First-principles data

Within HSEsol, CaIr₃B in Pm3̄m, cubic is found to have a unit-cell volume (5 atoms) of 70.69 Å³.
Al₂InGaTeSe₃ in Pm, monoclinic was studied in rev-vdW-DF2, where its unit-cell volume equals 440.2 Å³ and its number of atoms in the cell equals 16.
Within MACE-MPA-0 (machine-learned potential), Fe₅Pt₂Ni₅ in C2/m, monoclinic is found to have a unit-cell volume of 295.4 Å³ and a number of atoms in the cell of 24.
Within r²SCAN, HfZr₂Ir₂Cu in C2/m, monoclinic is found to have a unit-cell volume of 419.0 Å³ and a number of formula units Z of 4.
Within r²SCAN, Be₂Cd₄SeTe₅ in P3m1, trigonal is found to have a unit-cell volume of 358.0 Å³ and a number of formula units Z of 1.
Within MACE-MPA-0 (machine-learned potential), VZn₅Pt₃ in Imm2, orthorhombic is found to have a unit-cell volume of 261.6 Å³, a number of atoms in the cell of 18 and a volume per atom of 14.53 Å³.
AlInGa₄P₂Sb₄ in Cm, monoclinic was studied in r²SCAN, where its unit-cell volume equals 648.1 Å³ and its number of formula units Z equals 2.
Within r²SCAN, CoZn₂Si in P6₃/mmc, hexagonal is found to have a unit-cell volume of 103.4 Å³, a number of formula units Z of 2 and a volume per atom of 12.93 Å³.